Simulation summary

Compound & Space group & Case & Theory & Remark & Result \\
\hline
Ca$_{2}$Zn$_{2}$P$_{3}$ & C2/m, #12 & electrons & HSE06+SOC & - & Seebeck coefficient α for a doping density of 1e+18/cm³ at 600 K -585 uV/K; Seebeck coefficient α for a doping density of 1e+19/cm³ at 600 K -387 uV/K; Seebeck coefficient α for a doping density of 1e+20/cm³ at 600 K -192 uV/K; Seebeck coefficient α for a doping density of 1e+21/cm³ at 600 K -26 uV/K \\
ordered Sn$_{0.5}$Ge$_{0.5}$PO$_{4}$ & C2/m, #12 & holes & r2SCAN+SOC & - & Seebeck coefficient α for a doping density of 1e+18/cm³ at 600 K 778 uV/K; Seebeck coefficient α for a doping density of 1e+19/cm³ at 600 K 579 uV/K; Seebeck coefficient α for a doping density of 1e+20/cm³ at 600 K 381 uV/K; Seebeck coefficient α for a doping density of 1e+21/cm³ at 600 K 187 uV/K \\
anatase TiO$_{2}$ & - & electrons & HSE06+SOC & - & Seebeck coefficient α for a doping density of 1e+18/cm³ at 600 K -567 uV/K; Seebeck coefficient α for a doping density of 1e+19/cm³ at 600 K -370 uV/K; Seebeck coefficient α for a doping density of 1e+20/cm³ at 600 K -184 uV/K; Seebeck coefficient α for a doping density of 1e+21/cm³ at 600 K -56 uV/K \\
alpha-SnSe & - & holes & r2SCAN+SOC & The undoped crystal's own electrons and holes change the coefficient by 10 μV/K or more up to 10¹⁸ per cm³ at 900 K, and the second set's often at heavier doping and lower temperature too. Those values hang on the gap, and on giving electrons and holes the same relaxation time. r2SCAN usually makes a gap too narrow. HSE06 gives these bands a gap of 1.01 eV & Seebeck coefficient α for a doping density of 1e+18/cm³ at 600 K 595 uV/K; Seebeck coefficient α for a doping density of 1e+19/cm³ at 600 K 399 uV/K; Seebeck coefficient α for a doping density of 1e+20/cm³ at 600 K 212 uV/K; Seebeck coefficient α for a doping density of 1e+21/cm³ at 600 K 66 uV/K \\
PdP2O6 & Pmna & electrons & HSE06+SOC & The electrons are so heavy that they may hop rather than move in bands, which the calculation assumes & Seebeck coefficient α for a doping density of 1e+18/cm³ at 600 K -784 uV/K; Seebeck coefficient α for a doping density of 1e+19/cm³ at 600 K -586 uV/K; Seebeck coefficient α for a doping density of 1e+20/cm³ at 600 K -387 uV/K; Seebeck coefficient α for a doping density of 1e+21/cm³ at 600 K -189 uV/K \\
Ba3MgSb2O9 & P63/mmc & holes & r2SCAN+SOC & - & Seebeck coefficient α for a doping density of 1e+18/cm³ at 600 K 759 uV/K; Seebeck coefficient α for a doping density of 1e+19/cm³ at 600 K 561 uV/K; Seebeck coefficient α for a doping density of 1e+20/cm³ at 600 K 366 uV/K; Seebeck coefficient α for a doping density of 1e+21/cm³ at 600 K 191 uV/K \\
CdPtF$_{6}$ & R-3, #148 & electrons & HSE06+SOC & - & Seebeck coefficient α for a doping density of 1e+18/cm³ at 600 K -771 uV/K; Seebeck coefficient α for a doping density of 1e+19/cm³ at 600 K -573 uV/K; Seebeck coefficient α for a doping density of 1e+20/cm³ at 600 K -375 uV/K; Seebeck coefficient α for a doping density of 1e+21/cm³ at 600 K -183 uV/K \\
BaPtF$_{6}$ & R-3m, #166 & electrons & r2SCAN+SOC & - & Seebeck coefficient α for a doping density of 1e+18/cm³ at 600 K -841 uV/K; Seebeck coefficient α for a doping density of 1e+19/cm³ at 600 K -642 uV/K; Seebeck coefficient α for a doping density of 1e+20/cm³ at 600 K -445 uV/K; Seebeck coefficient α for a doping density of 1e+21/cm³ at 600 K -250 uV/K \\
SrTiO3 & R-3c & holes & r2SCAN+SOC & - & Seebeck coefficient α for a doping density of 1e+18/cm³ at 600 K 819 uV/K; Seebeck coefficient α for a doping density of 1e+19/cm³ at 600 K 620 uV/K; Seebeck coefficient α for a doping density of 1e+20/cm³ at 600 K 422 uV/K; Seebeck coefficient α for a doping density of 1e+21/cm³ at 600 K 226 uV/K \\
ordered Rb$_{0.5}$Li$_{0.5}$BH$_{4}$ & Cmc2$_{1}$, #36 & holes & HSE06+SOC & The holes are so heavy that they may hop rather than move in bands, which the calculation assumes & Seebeck coefficient α for a doping density of 1e+18/cm³ at 600 K 875 uV/K; Seebeck coefficient α for a doping density of 1e+19/cm³ at 600 K 676 uV/K; Seebeck coefficient α for a doping density of 1e+20/cm³ at 600 K 478 uV/K; Seebeck coefficient α for a doping density of 1e+21/cm³ at 600 K 279 uV/K \\
Na$_{2}$Se$_{2}$ & P6$_{3}$/mmc, #194 & holes & HSE06+SOC & - & Seebeck coefficient α for a doping density of 1e+18/cm³ at 600 K 657 uV/K; Seebeck coefficient α for a doping density of 1e+19/cm³ at 600 K 461 uV/K; Seebeck coefficient α for a doping density of 1e+20/cm³ at 600 K 283 uV/K; Seebeck coefficient α for a doping density of 1e+21/cm³ at 600 K 146 uV/K \\
InS & P63/mmc & electrons & r2SCAN+SOC & - & Seebeck coefficient α for a doping density of 1e+18/cm³ at 600 K -371 uV/K; Seebeck coefficient α for a doping density of 1e+19/cm³ at 600 K -185 uV/K; Seebeck coefficient α for a doping density of 1e+20/cm³ at 600 K -71 uV/K \\